{"compound": "Cu4 S2 Se1 Te1", "space_group": "R3m, no. 160", "method": "PET-OMAD-S (machine-learned potential)", "cell volume (hexagonal axes) [Å³]": 459.0, "number of formula units Z": 3, "volume per atom [Å³]": 19.12}
{"compound": "Al2 Ca2 S5", "space_group": "P-3m1, no. 164", "method": "DFT-LDA", "unit cell volume (Z = 1) [Å³]": 192.3}
{"compound": "RuSe2", "space_group": "P42/mnm", "method": "GGA-PBE", "volume of the conventional unit cell (Z = 2) [Å³]": 123.7}
{"compound": "Tb2Ni3B6", "space_group": "Cmmm", "method": "r²SCAN", "conventional cell volume (22 atoms) [Å³]": 231.7, "volume per atom [Å³]": 10.53}
{"compound": "Na1 O8 Sb1 W2", "space_group": "I-4, no. 82", "method": "GGA-PBEsol", "volume of the unit cell [Å³]": 303.7, "number of atoms in the cell": 24, "volume per atom [Å³]": 12.65}
{"compound": "Ni2 Sn1 Y6", "space_group": "Immm, no. 71", "method": "r²SCAN", "conventional cell volume [Å³]": 929.2, "number of formula units Z": 4}
{"compound": "ZnTiTa2O8", "space_group": "P2", "method": "r²SCAN", "volume of the unit cell [Å³]": 132.5, "number of formula units Z": 1}
{"compound": "Ge2 Mo1 V5", "space_group": "Amm2, no. 38", "method": "r²SCAN", "volume of the conventional unit cell (Z = 2) [Å³]": 221.8, "volume per atom [Å³]": 13.86}
{"compound": "ordered BeS0.5Se0.5", "space_group": "P-4m2, no. 115", "method": "HSE", "cell volume V [Å³]": 62.41, "number of atoms in the cell": 4}
{"compound": "Ge2 Hf1 O6 Ti1", "space_group": "P4/mmm, no. 123", "method": "MACE-MPA-0 (machine-learned potential)", "unit cell volume [Å³]": 129.5, "number of formula units Z": 1}
{"compound": "Rh2WO6", "space_group": "P42/mnm", "method": "r²SCANh", "unit cell volume [Å³]": 192.4, "number of atoms in the cell": 18}
{"compound": "CaEuNH", "space_group": "P63mc", "method": "BEEF-vdW", "cell volume V (8 atoms) [Å³]": 137.7}